{"compound": "MgZrO3", "space_group": "R3c", "method": "DFT (r2SCAN)", "cell volume V (hexagonal axes, Z = 6) [Å³]": 344.7}